1. NbMn4Rh (space group F-43m, #216): r2SCAN mean Bader basin volume V_Bader of Nb 15.1 Å^3, mean Bader basin volume V_Bader of Mn 12.4 Å^3, mean Bader basin volume V_Bader of Rh 19.2 Å^3
2. BiPdSe (space group P213): r2SCAN (1/ρ)(dρ/dT) at room temperature 0.35 % per K, ρ(77 K) 9.3 μΩ cm, resistivity of a 8 nm nanowire along the most favorable of the three axes at room temperature 97 μΩ cm, current-weighted average electron MFP ⟨ℓ⟩ at room temperature 7.9 nm, Drude scattering time τ at room temperature 12 fs, electron thermal conductivity k_e at room temperature (WF law) 15 W/(m K)
3. CsCO2N4 (space group P-1, #2): r2SCAN effective mass of holes at 16° to the b-axis 15 m0, hole eff. mass (3° from ab-plane normal) 21 m0, valence-band hole effective mass at an angle of 18° to the reciprocal axis a* 29 m0
4. Ba3Ta2O8 (space group R-3m, #166), conduction-band electrons: r2SCAN + spin-orbit coupling maximum S²σ/τ at 900 K for abs(S) ≥ 100 μV/K 13 ×10¹⁰ W/(m K² s)
5. Cd4Cu4As3P (space group I4mm, #107), in the unit cell of Mg4Cu4As3P: HISS density of states within about 0.4 eV of the Fermi energy 0.157 states/eV per atom
6. PtBrCl3 (space group Cc): r2SCAN+rVV10 shifted to the HSE06 gap calculated offset of the absorption onset above the band gap 0.12 eV, direct absorption onset at α = 10 μm⁻¹ 2.39 eV, direct optical absorption coefficient α at λ = 589 nm 0.00 per μm, photovoltaic efficiency limit of a 0.5 μm film from direct optical transitions 15.8 %
7. Cu2H (space group P-3m1, #164): r2SCAN transparency bandwidth above the lowest plasmon energy 0.00 eV, width of the spectral range with hyperbolic behavior 0.39 eV, CIELAB chroma 15, lightness index L* 82, color coordinate a* -3, colour coordinate b* 14
8. Sr2MgAg2 (space group C2/m): r2SCAN elastic constant C46 1.3 GPa
9. Zr3Cu4Zn4 (space group C2/m, #12): r2SCAN bare conduction-electron plasma energy E_p 3.14 eV, unscreened plasma energy (minimum over polarisation directions) 2.63 eV, energy of the lowest plasmon mode 14.27 eV, localised surface plasmon Q factor (−ε_1/ε_2) for 633 nm light 0.16, total solar absorptance of an opaque surface 42 %, visible transmittance T_vis at a film thickness of 10 nm 28 %
10. LaAsTe(100)/NdBO3(100) heterostructure: r2SCAN+rVV10 with HSE06 band edges (remark: 4f levels left out) valence band step from NdBO3 to LaAsTe 5.10 eV, conduction band step from NdBO3 to LaAsTe -0.86 eV
11. K5Bi4InSe2S8 (space group R-3m): r2SCAN+rVV10 magnetic moment per atom 0.00 μB per atom
12. HgIn4Te3 (space group P2/c, #13): r2SCAN+rVV10 maximum phonon frequency 121 1/cm, ⟨ω_ph⟩ 76 1/cm, Debye temperature from the first moment of the phonon density of states 146 K, widest gap in the phonon density of states 0 1/cm, zero-point energy 14.1 meV per atom, specific heat at constant volume at 298 K 0.189 J/(g K)
13. L11 PdPt: r2SCAN E_f -0.04 eV per atom
14. delta-Pd2Al3 (space group P-3m1), Al 2p core level, reference: aluminium, in space group 225: r2SCAN XPS binding energy referenced to E_F 72.82 eV, shift in binding energy 0.12 eV, initial-state contribution to the core-level shift -0.14 eV, final-state part of the XPS binding energy shift 0.25 eV
15. 1T-SnSeS, sulfur self-interstitial, growth conditions giving the lowest defect formation energy: r2SCAN+rVV10 with HSE06 band edges (remark: further charges may be stable) charge-state +2 formation energy (E_F at the VB maximum) -0.19 eV, charge-state +1 formation energy (E_F at the VB maximum) 0.55 eV, charge-state 0 formation energy (E_F at the VB maximum) 0.96 eV
16. In2TeSe2 (space group C2/m, #12), conduction-band electrons: r2SCAN + spin-orbit coupling (remark: The undoped crystal's own electrons and holes change the coefficient by 10 μV/K or more up to 10¹⁹ per cm³ at 900 K, and the second set's often at heavier doping and lower temperature too. Those values hang on the gap, and on giving electrons and holes the same relaxation time. r2SCAN usually makes a gap too narrow. HSE06 gives these bands a gap of 0.91 eV) maximum power factor per unit relaxation time (PF/τ) at room temperature 15 ×10¹⁰ W/(m K² s), maximum power factor per unit relaxation time (PF/τ) at 600 K 36 ×10¹⁰ W/(m K² s), maximum power factor per unit relaxation time (PF/τ) at 900 K 51 ×10¹⁰ W/(m K² s)
17. C12H20N6O2 (space group P-1, #2): r2SCAN+rVV10 shear modulus of elasticity 5.9 GPa, Young's modulus E 15.3 GPa, Poisson's ratio 0.30, ρ_calc 1.44 g/cm^3, bulk modulus under hydrostatic loading 12.4 GPa, universal elastic anisotropy index 3.6
18. NaZnP (space group P4/nmm), Zn on Na's site, in the growth that favours it most: r2SCAN with HSE06 band edges (remark: further charges may be stable) defect formation energy at mid-gap 1.56 eV
19. Sc4BSe3 (space group Cmmm): r2SCAN ε_1 at 633 nm 3.4, imaginary part of the dielectric constant at a wavelength of 633 nm 8.8
20. Sr2LaZn2As4 (space group C2/m, #12): r2SCAN+rVV10 size of the La NMR quadrupolar coupling C_Q 8.31 MHz, highest-frequency La NQR line 1.78 MHz, EFG V_zz (Zn) -1.11 ×10²¹ V/m², EFG asymmetry parameter η at the Zn site 0.95, size of the Zn NMR quadrupolar coupling C_Q 3.26 MHz, highest-frequency Zn NQR line 0.870 MHz
21. BaIn2PaCl8 (space group Pmmm, #47): r2SCAN+rVV10 splitting between the top valence band and the next same-spin band 0.63 eV
22. Ni9O10 (space group P-1, #2), absolute temperature 600 K: r2SCAN+U lattice heat conductivity 5.8 W/(m K), isotopically pure κ_ph 5.8 W/(m K), lattice thermal conductivity including grain-boundary scattering (100 nm grains) 4.5 W/(m K), lattice thermal diffusivity 1.4 mm²/s, volumetric heat capacity at constant volume 4.13 MJ/(m³ K), heat-capacity-weighted anharmonic linewidth (% of frequency) 3.5
23. CaIn3Bi2 (space group C2/c, #15): HSE12 density of states within about 0.4 eV of the Fermi energy 0.339 states/eV per atom
24. VMoAs4 (space group Cm, #8): r2SCAN plasma frequency ω_p 2.42 eV, Fermi-surface rms average of v_F 3.74 ×10⁵ m/s, λ × ρ_0 32.9 ×10⁻¹⁶ Ω m², minimum plasma frequency 1.85 eV, largest intraband plasma frequency 3.16 eV, ρλ product along the best axis 21.0 ×10⁻¹⁶ Ω m²